[r²SCAN] Ni6SrP2 [Cmmm, No. 65]: bulk modulus = 98 GPa
[r²SCAN] CaB2TeO6 [Cc, No. 9]: volume = 11.6 Å³/atom
[GGA-PBEsol] Lu2Se3 [C2/m, No. 12]: elastic Debye temperature = 232.8 K
[r²SCAN] In7Ag4Ca3 [C2/m, No. 12]: electrons per atom (filled shells, Ag 4d) = 9.8, band centre from the Fermi level (filled shells, Ag 4d) = -5.34 eV, electrons per atom (filled shells, In 5s) = 1.3, band centre from the Fermi level (filled shells, In 5s) = -5.60 eV, electrons per atom (filled shells, In 5p) = 2.5, band centre from the Fermi level (filled shells, In 5p) = -2.76 eV
[r²SCAN] Pt2EuNaP2 [P6_3/mmc, No. 194]: band centre from the Fermi level (filled shells, P 3p) = -3.76 eV
[r²SCAN with HSE06 band edges] Si (100)/ScNi2 interface (remark: this method failed its lab check): electron barrier = 0.31 eV, hole barrier = 0.81 eV
[r²SCAN] CaMg4In5 [P4/mmm]: absorption of a small sphere in water (400 to 700 nm) = 11 μm²/μm³, absorption of a small sphere in water (700 to 1350 nm) = 1.5 μm²/μm³
[r²SCAN] PbCdUO6 [P312]: shear modulus = 58 GPa, Young's modulus = 154 GPa
[PBEsol+D3(BJ)] BiTe2 [C2/m, No. 12], two-dimensional crystal, N = 3 layers: surface ionization energy = 4.52 eV
[r²SCAN] Sr2PbO4-type SnCd2O4: calculated band gap = 1.13 eV
[r²SCAN+D3(BJ)] BiCsSTe [R3m, No. 160], neutral tellurium vacancy defect (v_Te), 28-atom cell, μ_i = μ_i(pure element): formation energy = 2.02 eV
[HSE] 2H-WS2 [P63/mmc], Cl on S's site next to a vacancy of S: net spin moment (charge +1) = 0 μB, net spin moment (charge 0) = 1 μB, net spin moment (charge -1) = 0 μB
[r²SCAN] Ag2Pd6BP [R-3, No. 148]: volume = 15.2 Å³/atom
[r²SCAN] Cs2Co3N24 [P2_1/c, No. 14]: formation energy = 0.29 eV/atom
[r²SCAN] SrPt2Zn3 [P6/mmm]: bulk modulus = 106 GPa
[r²SCAN] CrMgON [P4/mmm, No. 123]: elastic constant (C11) = 350 GPa, elastic constant (C12) = 131 GPa, elastic constant (C13) = 85.0 GPa, elastic constant (C33) = 538 GPa, elastic constant (C44) = 167 GPa, elastic constant (C66) = 147 GPa